Computed values

| compound | space group | theory | remark | result |
|---|---|---|---|---|
| hafnium nickel germanide Hf₆NiGe₂ | P6̄2m, no. 189 | r2SCAN | - | unit cell volume 170.5 Å³; number of atoms in the cell 9 |
| intermetallic Mg₂RhGa | F4̄3m, no. 216 | r2SCAN | - | unit cell volume (16 atoms) 250.9 Å³; volume per atom 15.68 Å³ |
| indium bismuth oxide InBiO₄ | Cmcm, no. 63 | vdW-DF-cx | - | unit cell volume (Z = 4) 364.3 Å³; volume per atom 15.18 Å³ |
| intermetallic Hf₄CoAg | P4/mmm, no. 123 | r2SCAN | - | unit cell volume 114.8 Å³; number of atoms in the cell 6 |
| CuO | P42/mmc | SevenNet-0 (machine-learned potential) | - | unit cell volume (4 atoms) 44.43 Å³; volume per atom 11.11 Å³ |
| vanadium zirconium sulfide VZr₂S₆ | P3̄1m, no. 162 | rVV10 | - | unit cell volume 192.0 Å³; number of formula units Z 1; volume per atom 21.34 Å³ |
| rock-salt cesium iodide | - | LDA | - | unit cell volume 413.2 Å³; number of atoms in the cell 8 |
| C₂Sc₄SeSn | P6̄m2, no. 187 | PET-OMat-S (machine-learned potential) | - | unit cell volume 140.3 Å³; number of atoms in the cell 8 |
| Cu₅Si (pentacopper silicide) | R32, no. 155 | HSE06 | - | unit cell volume (hexagonal axes, Z = 3) 214.6 Å³ |
| CuP2O6 | C2 | r2SCAN | - | unit cell volume (Z = 2) 230.4 Å³ |
| rock-salt LaSe | Fm-3m | r2SCANh | - | unit cell volume (Z = 4) 226.6 Å³; volume per atom 28.32 Å³ |
| AsIn₂Sb | P4̄m2, no. 115 | PBEsol | - | unit cell volume (4 atoms) 125.5 Å³ |
| CsSbF₄ (cesium tetrafluoroantimonate(III)) | C2, no. 5 | HSE06 | - | unit cell volume (12 atoms) 278.8 Å³ |
| BrCrCs₂I₄ | P4/mmm, no. 123 | r2SCAN+U | - | unit cell volume (Z = 2) 726.4 Å³; volume per atom 45.40 Å³ |
| BaAu2SiSe4 | C2221 | r2SCAN+rVV10 | - | unit cell volume 852.8 Å³; number of atoms in the cell 32; volume per atom 26.65 Å³ |
| yttrium platinum arsenide YPt₈As₂ | C2/m, no. 12 | r2SCAN | - | unit cell volume (Z = 2) 376.4 Å³ |
| Cs₃O₈Se₂Tl | P3̄m1, no. 164 | r2SCAN | - | unit cell volume 299.0 Å³; number of atoms in the cell 14 |
| Nb4Ga2GeC | P-3m1 | SevenNet-l3i5 (machine-learned potential) | doubtful: it relaxed to a cell whose proportions differ from the given one's by over 8% | unit cell volume 130.6 Å³; number of atoms in the cell 8 |
| barium hafnium zirconium oxide Ba₃HfZr₂O₉ | P4/mmm, no. 123 | PBE | - | unit cell volume (Z = 1) 226.2 Å³; volume per atom 15.08 Å³ |
| Tl3AsS4 | Pnma | SCAN | - | unit cell volume (Z = 4) 901.4 Å³ |
| strontium scandium boride SrSc₁₇B₃₆ | R3̄m, no. 166 | r2SCAN | - | unit cell volume (hexagonal axes, 162 atoms) 1665 Å³; volume per atom 10.28 Å³ |
| barium lead platinum oxide BaPbPtO₃ | C2/m, no. 12 | r2SCAN+rVV10 | - | unit cell volume (24 atoms) 399.0 Å³ |
| ThGaSi | I-4m2 | r2SCAN | - | unit cell volume (12 atoms) 256.6 Å³; volume per atom 21.39 Å³ |
| nickel chromium aluminum oxide Ni₂CrAl₃O₈ | R3̄m, no. 166 | r2SCAN | - | unit cell volume (hexagonal axes, 42 atoms) 404.1 Å³; volume per atom 9.621 Å³ |
| nickel vanadium oxide NiVO₄ | C2/m, no. 12 | PBEsol | - | unit cell volume (24 atoms) 256.8 Å³ |
| zirconium copper antimonide Zr₅CuSb₃ | P6₃/mcm, no. 193 | r2SCAN | - | unit cell volume 373.9 Å³; number of atoms in the cell 18 |
| intermetallic Li₅MnPt₆ | Immm, no. 71 | SevenNet-0 (machine-learned potential) | not the ground state | unit cell volume (24 atoms) 339.7 Å³ |
| intermetallic NbCu | P4/mmm, no. 123 | LDA | - | unit cell volume 28.09 Å³; number of formula units Z 1 |
| intermetallic ScNiMg | P6̄2m, no. 189 | rev-vdW-DF2 | - | unit cell volume 156.6 Å³; number of formula units Z 3 |
| intermetallic RhCu₅ | R32, no. 155 | r2SCAN | - | unit cell volume (hexagonal axes) 215.3 Å³; number of atoms in the cell 18 |
| cesium potassium chromium oxide CsKCrO₄ | P2₁/m, no. 11 | r2SCAN | - | unit cell volume (Z = 2) 267.4 Å³ |
| PbTiS3 | Amm2 | PBE | - | unit cell volume 236.7 Å³; number of atoms in the cell 10 |